Computed values

According to hybrid DFT (HSE06), In on Hg's site in cinnabar (HgS) in P3221 has an ε(+/−) − E_v of 2.10 eV and an E_c − ε(+/−) of 0.20 eV.

At the PBE0 level, CaTe in Pm-3m shows a total magnetic moment per atom of 0.00 μ_B/atom.

According to r²SCAN+SOC, p-type transport in ZnGaPS in No. 160 has a peak relaxation-time-normalized power factor at 600 K with S at least 100 μV K⁻¹ in absolute value of 31 ×10¹⁰ W/(m K² s).

At the r²SCAN+rVV10 level, RbOsBr6 in No. 166 shows an E above hull of 10 meV per atom, a cohesive energy of 2.97 eV per atom, a density of 4.98 g/cm³ and an energy of formation including the spin-orbit interaction of -0.684 eV per atom.

At the hybrid DFT (HSE06) level, V4TiC5 in No. 166 (under 6 GPa pressure) shows a calculated band gap E_g of 0.00 eV.

According to DFT (PBEsol), baddeleyite-type titanium dioxide in No. 14 (biaxial ε_∥ = -1.5%, (001) plane) has a longest O–X distance (X = first-shell neighbor) of 2.146 Å and a lattice strain Δd/d_0 of the (001) planes of 1.214 %.

According to DFT (r2SCAN), γ-CuTi-type TiAg (uniaxial strain ∥ [110]: +2.4%) (remark: without LO-TO splitting) has a highest optical phonon frequency at Γ of 301 cm^-1.

According to r²SCAN+rVV10, Fm-3m ThP(100) on P-43n Ag3PO4(100) (remark: this method failed a lab check: work of separation) has a work of separation of 2.31 J/m^2.

At the r²SCAN+rVV10 level, the Cd3Zn2TeSe4(010) surface in No. 44 (CdTe termination above CdSe, from the bulk band edges) shows a valence band maximum below the vacuum level of 5.24 eV.

According to DFT (r2SCAN), In(CN2)F in No. 65 has an E_form of -0.76 eV per atom.

At the DFT (r2SCAN) level, MnFeGe in No. 62 shows an average volume per atom of 13.3 Å^3/atom.

At the r²SCAN+rVV10 level, La6Sb3AsSe2 in C2/m shows a lanthanum 5d density of states at the Fermi energy per eV per lanthanum atom of 0.52, a lanthanum 4f density of states at the Fermi energy per eV per lanthanum atom of 0.084, an antimony 5s density of states at the Fermi energy per eV per antimony atom of 0.001, an antimony 5p density of states at the Fermi energy per eV per antimony atom of 0.087, an arsenic 4s density of states at the Fermi energy per eV per arsenic atom of 0.002 and an arsenic 4p density of states at the Fermi energy per eV per arsenic atom of 0.068.

According to r²SCAN+rVV10, Fm-3m SrF2(111) on R-3m RbNdS2(0001) has a work of separation of 0.237 J/m^2, a shortest interfacial contact distance of 3.02 Å and an interface dipole Δ of 0.876 eV.

According to r²SCAN+SOC, C14H9Cu2N5S2 in No. 4 has a spin splitting of the valence band of 4 meV, a linear spin-splitting coefficient for holes of 0.09 eV Å and a spin splitting Δ_CB of 0.00 meV.

At the r²SCAN+rVV10 level, Zr2TeSe2 in No. 71 shows a calculated electronic band gap E_g with SOC included of 0.00 eV.

According to DFT (r2SCAN), silicon dissolved at low concentration in Sr11In7 in No. 225 (remark: it replaces In; with a chemical potential of -0.97 eV for the replaced atom) has a solution energy relative to the elemental solute of -0.61 eV.

At the DFT (r2SCAN) level, MgGeIrO6 in No. 163 shows a magnitude of the Ge quadrupole coupling constant of 9.49 MHz, a max. NQR freq. (Ge) of 1.58 MHz, a zz component of the O electric-field-gradient tensor in its principal axis system of -6.31 ×10²¹ V/m², a (V_xx − V_yy)/V_zz at the O site of 0.92, a magnitude of the O quadrupole coupling constant of 3.91 MHz and a max. NQR freq. (O) of 1.05 MHz.

According to r²SCAN+U, cubic perovskite rubidium manganese fluoride has an E_form of -3.04 eV per atom.

At the r²SCAN+rVV10 with HSE06 band edges level, the Pt self-interstitial in PtS2 (platinum disulfide) in No. 166 shows an ε(2+/+) − E_v of 0.89 eV, an E_c − ε(2+/+) of 1.18 eV, an ε(+/0) − E_v of 1.16 eV and an E_c − ε(+/0) of 0.91 eV.

At the DFT (r2SCAN) level, Sc4GeC2As in P-6m2 shows a zz component of the Ge electric-field-gradient tensor in its principal axis system of -27.5 ×10²¹ V/m², a (V_xx − V_yy)/V_zz at the Ge site of 0.00, a magnitude of the Ge quadrupole coupling constant of 130 MHz, a max. NQR freq. (Ge) of 21.7 MHz, a zz component of the C electric-field-gradient tensor in its principal axis system of 0.29 ×10²¹ V/m² and a (V_xx − V_yy)/V_zz at the C site of 0.00.

At the DFT (r2SCAN) level, La2CoNiCu2Si4 in No. 99 (biaxial ε_∥ = +3%, (110) plane) shows a lattice parameter a of 4.126 Å, a lattice parameter c of 9.998 Å, a density of 6.203 g/cm³, a mean nearest-neighbour (NN) spacing of 2.541 Å, a shortest Cu–X distance (X in the first shell) of 2.468 Å and a longest Cu–X distance (X = first-shell neighbor) of 2.499 Å.

At the PET-OMat-S (machine-learned potential) level, Al3Ga3S6Te2Se in Cm shows an E_form of -0.71 eV per atom.

According to DFT (r2SCAN), Al6Ge5 in No. 167 has an average Al vibrational frequency ω_av of 242 cm^-1 and an average Ge vibrational frequency ω_av of 159 cm^-1.

According to DFT (r2SCAN), BaPt2O6 in No. 162 (remark: may be too low, without LO-TO splitting) has a frequency of the highest phonon mode of 654 cm^-1.

At the DFT (r2SCAN) level, La2Pd3AgSi4 in No. 115 shows a zz component of the La electric-field-gradient tensor in its principal axis system of 4.04 ×10²¹ V/m², a (V_xx − V_yy)/V_zz at the La site of 0.38, a magnitude of the La quadrupole coupling constant of 20.1 MHz, a max. NQR freq. (La) of 4.25 MHz, a zz component of the Ag electric-field-gradient tensor in its principal axis system of -1.76 ×10²¹ V/m² and a (V_xx − V_yy)/V_zz at the Ag site of 0.00.

According to r²SCAN with HSE06 band edges, a La atom occupying a Ba lattice site in BaTi2O5 (barium dititanate) in No. 62 (remark: further charges may be stable) has an emission FWHM at 300 K for hole capture in charge state 0 of 0.60 eV.

According to r²SCAN+rVV10, Rb2H4TeO6 in No. 15 has a zz component of the Te electric-field-gradient tensor in its principal axis system of 11.0 ×10²¹ V/m² and a (V_xx − V_yy)/V_zz at the Te site of 0.75.

According to r²SCAN+rVV10, the NbS2F2(10-2) surface in No. 2 (a half layer of S termination above a half layer of S and F) has a surface energy σ of 0.32 J/m^2.

According to HSE06+SOC, p-type transport in La3Ga5SiO14 (langasite) in No. 143 (remark: The holes are so heavy that they may hop rather than move in bands, which the calculation assumes) has a Seebeck coefficient S at T = 900 K and doping concentration 1e+18 cm⁻³ of 850 μV K⁻¹, a Seebeck coefficient S at T = 900 K and doping concentration 1e+19 cm⁻³ of 652 μV K⁻¹, a Seebeck coefficient S at T = 900 K and doping concentration 1e+20 cm⁻³ of 453 μV K⁻¹ and a Seebeck coefficient S at T = 900 K and doping concentration 1e+21 cm⁻³ of 256 μV K⁻¹.

According to DFT (r2SCAN), a Eu atom occupying a La lattice site in delafossite LaCuO2 in No. 166 (1 out of 8) has an energy of substitution of 1.33 eV.

According to DFT (r2SCAN), the RuBe3(110) surface in No. 139 has a surface energy σ of 2.51 J/m^2.

According to r²SCAN+U, K3V3O8 in P-3m1 has a largest site-resolved magnetic moment of 1.48 Bohr magnetons, a saturation magnetisation μ_0M_s of 0.00 T and an energy advantage of parallel spin alignment over the best alternative arrangement of -4 meV per magnetic atom.